Compound; Symmetry; Method; Remark; Total magnetic moment [μB per formula unit]
copper zinc gallium telluride CuZn2GaTe4; I-42m, no. 121; r²SCAN+rVV10; -; 0.00
Ce-Hg compound CeHg3; P63/mmc, no. 194; PBEsol; other calculations of this phase find no net moment; 0.82
niobium titanium vanadium oxide Nb2TiVO8; Cm, no. 8; LDA; another spin order may be lower; 2.26
scandium fluoride; P-31c, no. 163; r²SCAN; -; 0.00
copper cobalt tin sulfide; I-42m, no. 121; LDA; in its own antiferromagnetic order; 0.00
MgZnCl4; P2/m; r²SCAN; -; 0.00
Tl2W3O12; Pbcn; r²SCAN+U; -; 0.00
barium bismuth indium sulfide Ba2BiInS5; Cmc21, no. 36; PBE; -; 0.00
ZrAu2AsP; P4/nmm, no. 129; r²SCAN+rVV10; -; 0.00
Hf-Ti-Mo compound HfTi2Mo; P4/mmm, no. 123; r²SCAN; -; 0.00
antifluorite potassium sulfide; -; r²SCAN+rVV10; -; 0.00
Fe-Pt-Ni compound Fe3PtNi2; P3m1, no. 156; PBEsol+SOC; another spin order may be lower; 9.69
vanadium nickel boride VNiB; P-62m, no. 189; r²SCAN; -; 0.00
MoTe2; P21/m; r²SCAN+D4; -; 0.00
PbCr2O6; P-31m; PBEsol; another spin order may be lower; 2.06
Cs4Al2O4(O2); C2/m; r²SCAN0; -; 0.00
iron gallium oxide FeGa3O6; P-6m2, no. 187; r²SCAN+rVV10; -; 0.00
BaAg(SO4)2; C2/m, no. 12; r²SCAN; -; 0.00
calcium palladium oxide CaPdO2; P4/mmm, no. 123; r²SCAN+rVV10; -; 0.00
Bi3SbTe6; R3m; r²SCAN+rVV10; -; 0.00
calcium silicon nitride; P212121, no. 19; r²SCAN; -; 0.00
calcium titanate; R-3, no. 148; HSE06; -; 0.00
MgTi2CN2; P63/mmc, no. 194; r²SCAN; -; 0.00
neodymium disilicate; P21/c, no. 14; r²SCAN; 4f moments left out; 0.00
IrCo2NiPt4; P4/mmm; LDA; another spin order may be lower; 4.18
InGaP2; Pmc21; r²SCAN+rVV10; -; 0.00
V2CrS4Se2; P3m1, no. 156; LDA; doubtful: the smearing may have much effect on the result; 0.00
niobium platinum silicide NbPtSi; Pnma, no. 62; r²SCAN; -; 0.00
Y-Au-Cd compound Y2Au2Cd; P4/mbm, no. 127; r²SCAN; -; 0.00
W2CoRuCu3Ni; C2/m; AM05; another spin order may be lower; 1.06
bismuth indium sulfide BiInS2; P21/m, no. 11; r²SCAN; -; 0.00
Ca3AuN; Pm-3m; r²SCAN; the magnetic order is undecided; 0.36